First-principles data

1. InSe3 [P1]: DD-r2SCANH with spin-orbit coupling theoretical band gap 1.54 eV
2. FeCoCdF₆ [P4₂nm]: r2SCAN+U onset of opposite-spin states below the top of the valence band 1.29 eV, E_CBM(opposite spin) − E_CBM 0.07 eV
3. Sn3Se2S2 [C2/m]: r2SCAN+rVV10 theoretical SOC-corrected minimum direct gap 0.96 eV
4. NpCdLi₂F₈ [I4̄]: r2SCAN+U Np-projected spin moment magnitude from a calculation with spin-orbit coupling 2.50 Bohr magnetons, net spin magnetisation including spin-orbit coupling 2.87 μB per formula unit
5. Na2PdNpO6 [R-3]: r2SCAN formation enthalpy -1.98 eV/atom
6. InAgCoLa₂ [P4/mmm]: r2SCAN nearest-neighbour Co–In distance 2.46 Å, nearest-neighbour La–Co distance 2.61 Å, nearest-neighbour La–Ag distance 3.59 Å
7. DyPtSi [Pnma]: r2SCAN SC gap with 4f magnetism ignored 0.17 meV, relative spread of the superconducting gap, neglecting 4f magnetic moments 53 %, London penetration depth λL without 4f magnetic moments 58 nm, ξ (no 4f moments) 440 nm, electronic heat capacity coefficient renormalised by electron-phonon coupling 4.4 mJ/(K² mol of formula units), Fermi-level density of states g(EF) summed over spin 0.41 per eV per atom
8. LiNbO3-type zinc metatitanate, -1.6% strain applied along the [11̄00] axis: r2SCAN (remark: without LO-TO splitting) highest Γ-point phonon frequency 789 1/cm